Within PET-OMAD-S (machine-learned potential), orthorhombic disilicon dinitride oxide (Si2N2O) (space group Cmc2_1) (under an applied pressure of 12 GPa) is found to have a lowest ω_opt(Γ) (< 0 if imaginary) of 215.0 cm⁻¹, an average linear CTE at 300 K of 2.941 ppm/°C, a mean Gruneisen parameter ⟨γ⟩ (300 K) of 0.467, a Cp at 300 K of 67.00 J/(mol K) and an entropy at 298.15 K of 50.80 J/(mol K). Measurements on Si2N2O (Cmc21) at ambient pressure find a linear thermal expansion coefficient of 4.3 10⁻⁶/K (ceramic, 298 to 1273 K). Measurements on Si2N2O (sinoite, Cmc21) at ambient pressure find a standard entropy of 44.26 J/(mol K) (298.15 K).

Mn5(HPO4)2(PO4)2·4H2O (space group C2/c) was studied in harmonic phonons (r²SCAN+U, with PBEsol+U's Born charges), where its ⟨ωph⟩ (r2SCAN+U) equals 765 cm⁻¹, its upper limit of the r²SCAN+U phonon spectrum equals 3600 cm⁻¹, its E_ZPE (r²SCAN+U) equals 142.3 meV/atom and its phonon heat capacity at 298 K in the harmonic approximation (r2SCAN+U) equals 562 J/(mol K).

Within a learned potential, harmonic, on a structure that the potential relaxed and DFT didn't, SnOH2Cl2 (space group P212121) is found to have a MLIP ratio of the top to the bottom of the first phonon gap (1 if gapless) of 1.06, a ZPE (MLIP) of 125.9 meV/atom and a vibrational contribution to the entropy at T = 298 K (ML potential) of 167.4 J/(mol K).

Sc4SeS3 (space group Pm-3m) was studied in PBEsol, where its average linear CTE at 300 K equals 13.31 ppm/°C, its mean Gruneisen parameter ⟨γ⟩ (300 K) equals 1.945, its Cp at 300 K equals 188.96 J/(mol K) and its entropy at 298.15 K equals 228.72 J/(mol K).